Calculated properties

## arsenic sulfoiodide [P-1, No. 2]
AK13 results
electron effective mass: 0.67 electron masses

## Al1 Bi2 Ga1 O6 [P2<sub>1</sub>/c, No. 14]
r²SCAN results
electron effective mass: 0.59 electron masses

## Bi3 Nb1 O7 [P-1, No. 2]
r²SCAN results
electron effective mass: 1.50 electron masses

## orthorhombic tridymite (SiO2) [C2221], -2% uniaxial strain along [100]
WC results
electron effective mass: 1.03 electron masses
expt.: SiO2 (amorphous): electron mass = 0.5 m_e (film, tunnelling effective mass, thermally grown thin oxide, Fowler-Nordheim tunnelling)

## Tl3InO3 [P21/m]
r2SCAN+rVV10 results
electron effective mass: 0.28 electron masses

## CuNi(CN)4 [Cmcm]
r2SCAN+rVV10 results
electron effective mass: 10.00 electron masses

## Se3 Sr1 [P2<sub>1</sub>, No. 4]
r2SCAN+rVV10 results
electron effective mass: 0.46 electron masses

## Ag3 F7 Hf1 [Cm, No. 8]
mBJ results
electron effective mass: 0.85 electron masses